According to SevenNet-0 (machine-learned potential), LiInNb2N4 in F222 has a unit cell volume (32 atoms) of 352.8 Å³.
According to rVV10, TiZnTe4 in P2/m has a unit cell volume (6 atoms) of 176.6 Å³.
According to PBE+U, Eu2ZnGa6Pb4 in I4/mmm has a unit cell volume (26 atoms) of 680.2 Å³.
According to r2SCAN, Sr3CdRhO6 in R-3c has a unit cell volume (hexagonal axes) of 928.6 Å³ and a number of atoms in the cell of 66.
According to MACE-MPA-0 (machine-learned potential), titanium orthosilicate in Pmc2_1 has a unit cell volume of 223.3 Å³ and a number of formula units Z of 2.
According to PBEsol, In8P4As3Sb in P3m1 has a unit cell volume of 440.5 Å³, a number of formula units Z of 1 and a volume per atom of 27.53 Å³.
At the r2SCAN level, YAgSe2 in P2/m shows a unit cell volume of 210.7 Å³, a number of formula units Z of 2 and a volume per atom of 26.34 Å³.
At the PET-OMat-S (machine-learned potential) level, Mg2BiAsP2 in P1 shows a unit cell volume (Z = 1) of 150.5 Å³.
According to r2SCAN, ReCoB in Pnma has a unit cell volume of 117.2 Å³, a number of formula units Z of 4 and a volume per atom of 9.770 Å³.
At the rVV10 level, H3OI in R3m (remark: doubtful: it relaxed to a cell whose proportions differ from the given one's by over 8%) shows a unit cell volume (hexagonal axes, 15 atoms) of 238.7 Å³ and a volume per atom of 15.91 Å³.
According to LAK, InAl2N3 in P3m1 has a unit cell volume (6 atoms) of 73.78 Å³.
At the r2SCAN level, MgCdZn3Se5 in Imm2 shows a unit cell volume (20 atoms) of 491.6 Å³.
At the r2SCAN level, PbCd2HfO6 in P21/c shows a unit cell volume of 257.2 Å³, a number of formula units Z of 2 and a volume per atom of 12.86 Å³.
At the PBEsol+D3(BJ) level, Ga3AlSe3S in P3m1 shows a unit cell volume of 361.0 Å³ and a number of atoms in the cell of 16.
At the r2SCAN level, Sc3Co8Ge in R3m shows a unit cell volume (hexagonal axes) of 481.7 Å³ and a number of formula units Z of 3.
At the r2SCAN level, Sc4NiPt2Ag in R-3m shows a unit cell volume (hexagonal axes) of 424.1 Å³, a number of formula units Z of 3 and a volume per atom of 17.67 Å³.
At the PET-OMat-S (machine-learned potential) level, Ni5GeAs2 in Immm shows a unit cell volume of 207.4 Å³ and a number of formula units Z of 2.
According to r2SCAN, FrZn2F6 in P-31m has a unit cell volume (9 atoms) of 163.7 Å³ and a volume per atom of 18.19 Å³.
According to r2SCAN, YPtSi in Pnma has a unit cell volume (Z = 4) of 223.6 Å³ and a volume per atom of 18.63 Å³.
According to PBEsol, cubic germanium monosulfide in Fm-3m has a unit cell volume (8 atoms) of 152.1 Å³.
According to r2SCAN, CsScSe2 in R-3m has a unit cell volume (hexagonal axes) of 351.4 Å³, a number of formula units Z of 3 and a volume per atom of 29.28 Å³.
According to PET-OMat-S (machine-learned potential), NbRhNi2 in P4/mmm has a unit cell volume (Z = 1) of 53.17 Å³.
At the PBEsol level, TaIrCo4 in F-43m shows a unit cell volume (24 atoms) of 284.7 Å³.
At the non-SCC DFTB (tight binding) level, wurtzite boron nitride shows a unit cell volume of 25.48 Å³ and a number of atoms in the cell of 4.